Task: estimate the DFT-PBE result for AlRuLa2O6 in No. 123 (remark: doubtful; another spin order may be lower).
Answer: total magnetic moment 0.62 μB/formula unit

Q: What does vdW-DF-cx give for 1T-GeS2?
A: The total magnetic moment is 0.00 μB/formula unit.

Q: What does r2SCAN+rVV10 give for Sc3InS6 in Fdd2?
A: The total magnetic moment is 0.00 μB/formula unit.

Task: estimate the DFT (r2SCAN) result for Bi3CoZr5 in No. 193.
Answer: total magnetic moment 0.00 μB/formula unit

Q: What does r2SCAN+rVV10 give for MoP2S2 in No. 164?
A: The total magnetic moment is 0.00 μB/formula unit.

Q: What does DFT (r2SCAN) give for AuPt2Lu in No. 119?
A: The total magnetic moment is 0.00 μB/formula unit.

Q: What does DFT (r2SCAN) give for LaBeO4B in No. 143?
A: The total magnetic moment is 0.00 μB/formula unit.

Q: What does DFT (r2SCAN) give for Tl2Hg2Sm3Na2 in No. 139 (remark: 4f moments left out; the magnetic order is undecided)?
A: The total magnetic moment is 1.04 μB/formula unit.